{"compound": "cesium thallium yttrium selenide (CsTlY2Se4)", "space_group": "P-6m2, No. 187", "method": "r2SCAN+rVV10", "nearest neighbours (Y–Se) [Å]": 2.88, "nearest neighbours (Tl–Se) [Å]": 3.30, "nearest neighbours (Cs–Se) [Å]": 3.55}
{"compound": "calcium palladium platinum phosphide (Ca2Pd2Pt4P)", "space_group": "I4/mmm, No. 139", "method": "r2SCAN", "formation energy [eV/atom]": -0.85}
{"compound": "(010) La3SbS6 surface", "space_group": "Cmc2_1, No. 36", "system": "Sb termination above 2 S, S and 3 La, from the bulk band edges", "method": "HSE06", "surface electron affinity [eV]": 3.72}
{"compound": "La2CoC", "space_group": "Immm", "method": "r2SCAN+rVV10", "largest spin moment within a sphere [μB]": 0.45}